compound; symmetry; system; functional; remark; formation energy with Fermi level in mid gap [eV]
GeTe₂O₆; P2₁/c, No. 14; Hᵢ center, under the most favorable growth conditions for the defect; r2SCAN with HSE06 band edges; -; 0.81
Sr₂OCN₂; R3̄m, No. 166; Ho_Sr center, under the most favorable growth conditions for the defect; r2SCAN with HSE06 band edges; further charges may be stable; 0.07
BaGaSnH; P3m1; interstitial Ga, in equilibrium with the phases into which the crystal would decompose; r2SCAN with HSE06 band edges; further charges may be stable; 2.79
Ag3NbS4; P-43m; Ag vacancy, in the growth that favours it most; r2SCAN+rVV10 with HSE06 band edges; -; 0.33